junction between Cd0.5Mg0.5Se0.75Te0.25 and ZnTe on a (001) Hg0.5Mg0.5Se substrate by HSE06 with spin–orbit coupling -> electron barrier from the first layer into the second 0.826 eV, hole barrier from the first layer into the second -0.808 eV, calculated first layer's gap 1.979 eV, calculated second layer's gap 1.997 eV